beta-copper tetraborate (CuB4O7) | r2SCAN | molar heat capacity at constant volume at 50 K 7 J/(mol K) | molar heat capacity at constant volume at 100 K 31 J/(mol K) | molar heat capacity at constant volume at 200 K 94 J/(mol K) | molar heat capacity at constant volume at 298 K 148 J/(mol K) | molar heat capacity at constant volume at 600 K 239 J/(mol K) | molar heat capacity at constant volume at 1000 K 274 J/(mol K)
CoO₁₀P₂V₂ (space group P2₁/c) | r2SCAN+U | molar heat capacity at constant volume at 50 K 26 J/(mol K) | molar heat capacity at constant volume at 100 K 90 J/(mol K) | molar heat capacity at constant volume at 200 K 189 J/(mol K) | molar heat capacity at constant volume at 298 K 246 J/(mol K) | molar heat capacity at constant volume at 600 K 326 J/(mol K) | molar heat capacity at constant volume at 1000 K 354 J/(mol K)
AsB₂Ni₆ (space group Immm) | r2SCAN | formation energy relative to the convex hull 82 meV per atom | cohesive energy Ec 5.00 eV per atom | density of states at the Fermi level 0.54 per eV per atom | band value of the electronic specific heat coefficient 11.34 mJ/(mol K²) | D_calc 8.51 g/cc
D019 Ir₃W | r2SCAN, quasi-harmonic to first order, at constant pressure, with the electrons' part, if any | Cp(300 K) from r2SCAN 97.6 J/(mol K)
Y-124 (Ba₂YCu₄O₈) (space group Cmmm) | r2SCAN | formation energy relative to the convex hull 0.0 meV per atom | cohesive energy Ec 5.00 eV per atom | density of states at the Fermi level 0.15 per eV per atom | band value of the electronic specific heat coefficient 5.2 mJ/(mol K²) | D_calc 6.15 g/cc; vs lab value: Sommerfeld coefficient 10.99 mJ/(mol K²) (normal state, observed above Tc), density 6.1 g/cm³
C₃Ti₅Zn₂ (space group R3̄m) | r2SCAN | formation energy relative to the convex hull 44 meV per atom | cohesive energy Ec 5.63 eV per atom | density of states at the Fermi level 0.39 per eV per atom | band value of the electronic specific heat coefficient 9.2 mJ/(mol K²) | D_calc 5.18 g/cc
CuNi₆Ru (space group P4/mmm) | r2SCAN | formation energy relative to the convex hull 61 meV per atom | cohesive energy Ec 4.70 eV per atom | density of states at the Fermi level 0.81 per eV per atom | band value of the electronic specific heat coefficient 15.36 mJ/(mol K²) | D_calc 9.62 g/cc
Pd₃Pt₃Y₂ (space group Pmmm) | r2SCAN | formation energy relative to the convex hull 0.0 meV per atom | cohesive energy Ec 5.68 eV per atom | density of states at the Fermi level 0.53 per eV per atom | band value of the electronic specific heat coefficient 9.92 mJ/(mol K²) | D_calc 13.07 g/cc | formation energy with SOC -0.952 eV per atom